Ca2GeSiN4 in I-4, electrons / r2SCAN + spin-orbit coupling / S at carrier concentration 1e+18 cm⁻³ and T = 300 K -372 μV K⁻¹ / S at carrier concentration 1e+19 cm⁻³ and T = 300 K -190 μV K⁻¹ / S at carrier concentration 1e+20 cm⁻³ and T = 300 K -119 μV K⁻¹ / S at carrier concentration 1e+21 cm⁻³ and T = 300 K -113 μV K⁻¹
YHSe in P6̄m2, no. 187, CB electrons / HSE06 + spin-orbit coupling / S at carrier concentration 1e+18 cm⁻³ and T = 300 K -332 μV K⁻¹ / S at carrier concentration 1e+19 cm⁻³ and T = 300 K -150 μV K⁻¹ / S at carrier concentration 1e+20 cm⁻³ and T = 300 K -39 μV K⁻¹
TaMnCoAl in F-43m, electrons / r2SCAN + spin-orbit coupling (remark: The undoped crystal's own electrons and holes change the coefficient by 10 μV/K or more up to 10¹⁹ per cm³ at 600 K and up to 10²⁰ at 900 K, and the second set's often at heavier doping and lower temperature too. Those values, of which some even have their sign reversed, hang on the gap, and on giving electrons and holes the same relaxation time. HSE06 gives these bands a gap of 1.33 eV) / S at carrier concentration 1e+18 cm⁻³ and T = 300 K -670 μV K⁻¹ / S at carrier concentration 1e+19 cm⁻³ and T = 300 K -475 μV K⁻¹ / S at carrier concentration 1e+20 cm⁻³ and T = 300 K -291 μV K⁻¹ / S at carrier concentration 1e+21 cm⁻³ and T = 300 K -167 μV K⁻¹
ordered CuIn₀.₅Al₀.₅Se₁.₅S₀.₅ in P1, no. 1, CB electrons / HSE06 + spin-orbit coupling / S at carrier concentration 1e+18 cm⁻³ and T = 300 K -259 μV K⁻¹ / S at carrier concentration 1e+19 cm⁻³ and T = 300 K -97 μV K⁻¹ / S at carrier concentration 1e+20 cm⁻³ and T = 300 K -27 μV K⁻¹
WTe₂ in P6̄m2, no. 187, CB electrons / HSE06 + spin-orbit coupling / S at carrier concentration 1e+18 cm⁻³ and T = 300 K -537 μV K⁻¹ / S at carrier concentration 1e+19 cm⁻³ and T = 300 K -343 μV K⁻¹ / S at carrier concentration 1e+20 cm⁻³ and T = 300 K -176 μV K⁻¹ / S at carrier concentration 1e+21 cm⁻³ and T = 300 K -62 μV K⁻¹
SiAs₄Te₇ in P3̄m1, no. 164, p-type transport / HSE06 + spin-orbit coupling / S at carrier concentration 1e+18 cm⁻³ and T = 300 K 367 μV K⁻¹ / S at carrier concentration 1e+19 cm⁻³ and T = 300 K 357 μV K⁻¹ / S at carrier concentration 1e+20 cm⁻³ and T = 300 K 176 μV K⁻¹
olivine-type Ca₂GeO₄, p-type transport / r2SCAN + spin-orbit coupling (remark: The holes are so heavy that they may hop rather than move in bands, which the calculation assumes) / S at carrier concentration 1e+18 cm⁻³ and T = 300 K 720 μV K⁻¹ / S at carrier concentration 1e+19 cm⁻³ and T = 300 K 522 μV K⁻¹ / S at carrier concentration 1e+20 cm⁻³ and T = 300 K 324 μV K⁻¹ / S at carrier concentration 1e+21 cm⁻³ and T = 300 K 132 μV K⁻¹
CaO₂ in C2/c, no. 15, p-type transport / HSE06 + spin-orbit coupling / S at carrier concentration 1e+18 cm⁻³ and T = 300 K 556 μV K⁻¹ / S at carrier concentration 1e+19 cm⁻³ and T = 300 K 359 μV K⁻¹ / S at carrier concentration 1e+20 cm⁻³ and T = 300 K 173 μV K⁻¹ / S at carrier concentration 1e+21 cm⁻³ and T = 300 K 52 μV K⁻¹
NaLi₂BP₂O₈ in P1̄, no. 2, CB electrons / HSE06 + spin-orbit coupling / S at carrier concentration 1e+18 cm⁻³ and T = 300 K -422 μV K⁻¹ / S at carrier concentration 1e+19 cm⁻³ and T = 300 K -230 μV K⁻¹ / S at carrier concentration 1e+20 cm⁻³ and T = 300 K -77 μV K⁻¹
ordered Sn₀.₅Ge₀.₅Te in R3̄m, no. 166, CB electrons / HSE06 + spin-orbit coupling / S at carrier concentration 1e+18 cm⁻³ and T = 300 K -296 μV K⁻¹ / S at carrier concentration 1e+19 cm⁻³ and T = 300 K -156 μV K⁻¹ / S at carrier concentration 1e+20 cm⁻³ and T = 300 K -98 μV K⁻¹ / S at carrier concentration 1e+21 cm⁻³ and T = 300 K -68 μV K⁻¹
Ag₂PdO₂ in Immm, no. 71, CB electrons / HSE06 + spin-orbit coupling / S at carrier concentration 1e+18 cm⁻³ and T = 300 K -419 μV K⁻¹ / S at carrier concentration 1e+19 cm⁻³ and T = 300 K -227 μV K⁻¹ / S at carrier concentration 1e+20 cm⁻³ and T = 300 K -76 μV K⁻¹ / S at carrier concentration 1e+21 cm⁻³ and T = 300 K -34 μV K⁻¹
LaTa₃O₉ in C2/m, no. 12, p-type transport / HSE06 + spin-orbit coupling / S at carrier concentration 1e+18 cm⁻³ and T = 300 K 704 μV K⁻¹ / S at carrier concentration 1e+19 cm⁻³ and T = 300 K 506 μV K⁻¹ / S at carrier concentration 1e+20 cm⁻³ and T = 300 K 309 μV K⁻¹ / S at carrier concentration 1e+21 cm⁻³ and T = 300 K 117 μV K⁻¹